## Ge7C (Pm)
MACE-MPA-0 (machine-learned potential) results
unit cell volume: 161.7 Å³
number of formula units Z: 1

## Cs2SrTaO3F3 (R3m)
r2SCAN results
unit cell volume (hexagonal axes): 543.9 Å³
number of atoms in the cell: 30
volume per atom: 18.13 Å³

## LaYInSn (Amm2)
r2SCAN results
cell volume (8 atoms): 243.0 Å³

## Cr2FeAl (Immm)
SevenNet-0 (machine-learned potential) results
cell volume V: 93.52 Å³
number of atoms in the cell: 8

## Ba6SnS8 (Fm-3m)
PBEsol results
volume of the unit cell: 1941 Å³
number of formula units Z: 4
volume per atom: 32.35 Å³

## CsGeB3O7 (Pna2_1)
r2SCAN results
cell volume V (48 atoms): 662.4 Å³

## TiWO4 (C2/m)
r2SCAN+rVV10 results
conventional cell volume (Z = 8): 507.8 Å³

## TeO2 (Ia-3)
r2SCAN+rVV10 results
cell volume V: 1468 Å³
number of formula units Z: 32
volume per atom: 15.29 Å³

## IrNiCu2Al4 (Pmmm)
r2SCAN results
unit-cell volume: 102.4 Å³
number of atoms in the cell: 8

## TaGa (P4/mmm)
r2SCAN results
volume of the conventional unit cell (Z = 1): 32.66 Å³
volume per atom: 16.33 Å³

## Co4NbV3 (I4/mmm)
optPBE-vdW results
unit-cell volume (16 atoms): 198.0 Å³

## Nb2Si (I4/mcm)
PET-MAD-S 1.6 (machine-learned potential) results
cell volume V (Z = 4): 196.3 Å³
volume per atom: 16.36 Å³

## La3YS6 (P3m1)
r2SCAN results
cell volume (10 atoms): 260.6 Å³

## V3Fe2 (C2/m)
HSE06 results
unit cell volume (Z = 2): 116.8 Å³
volume per atom: 11.68 Å³

## Mn4Fe2GaGe (P-4m2)
r2SCAN results
unit-cell volume: 103.3 Å³
number of atoms in the cell: 8

## La2AsTe (P6_3/mmc)
PBEsol results
cell volume (Z = 2): 246.9 Å³